DFT results

Crystal; Space group; Case; Method; Remark; Result
MnPt2Ni4 intermetallic; P-1, No. 2; -; DFT-r2SCAN; -; "DOS within ~0.4 eV of E_F 0.838 states/eV per atom; spin polarization near the Fermi level -60.01 %; maximum local spin moment 3.949 Bohr magnetons"
MgNb2Co2 intermetallic; P4/mbm, No. 127; -; DFT-r2SCAN; -; "interband ε_2 at 0.5 eV 62; interband ε_2 at 0.75 eV 41; interband ε_2 at 1 eV 36; interband ε_2 at 1.25 eV 34; interband ε_2 at 1.5 eV 32; interband ε_2 at 2 eV 28"
Ta4Nb3Co6 intermetallic; R-3m, No. 166; -; DFT-r2SCAN; -; magnetic moment 0.00 μ_B/atom
SrLaPd2In4 intermetallic; Amm2, No. 38; -; DFT-r2SCAN; -; "L* (CIELAB colour) 79; CIELAB a* -1; CIELAB b* -1; CIELAB chroma C* 2"
Fe6NbGe4Si2; P6/mmm, No. 191; -; DFT-r2SCAN; -; magnetic moment 0.00 μ_B/atom
zinc ruthenium chloride (Zn2RuCl8); P-1, No. 2; -; r2SCAN+rVV10; -; magnetic moment 0.00 μ_B/atom
sodium palladium selenide (Na2PdSe2); Cmc21, No. 36; -; DFT-HSE06; -; "electronic part of the relative permittivity (ε_el) 6.64; refr. index 2.58; birefringence δ 1.012; below-bandgap Fresnel reflectance 0.194; electronic dipole polarizability 17.5 Å³ per formula unit"
theta-Al2O3; C2/m; Si on Al's site next to a vacancy of Al; DFT-HSE06; "the host may rearrange around Si_Al–v_Al(+1); the host may rearrange around Si_Al–v_Al(0)"; "(1+/0) level relative to the valence band maximum 0.63 eV; (1+/0) level's depth below the conduction band minimum 5.94 eV"
Y2NiIn8; P4/mmm; -; DFT-r2SCAN; -; "density 7.57 g cm⁻³; energy relative to competing phases -2 meV/atom; cohesive energy of the solid 3.36 eV/atom; density of states at the Fermi level 0.38 per eV per atom"
ordered HgTe0.5S0.5; P-4m2, No. 115; -; r2SCAN+rVV10; -; total DOS at the Fermi energy calculated with SOC 0.00 per eV per atom
LiNH11B3; Cc, No. 9; -; r2SCAN+rVV10 shifted to the HSE06 gap; -; "refractive index n (λ → ∞) 1.57; electronic part of the relative permittivity (ε_el) 2.46; refractive index at 589 nm 1.59; double refraction at long wavelengths 0.036; birefringence at 589 nm 0.038; Abbe number V_d 50"
Sr2CuGa intermetallic; R3m, No. 160; -; DFT-r2SCAN; the magnetic order is undecided; magnetic moment 0.06 μ_B/atom